C4H6Ag2F6O7S2 [P-1] / r2SCAN+rVV10 / area-normalized exfoliation energy: 10.6 meV/Å² / per-atom exfoliation energy: 11 meV per atom / monolayer ionization energy: 6.15 eV / depth of the monolayer conduction band minimum below the vacuum level: 2.78 eV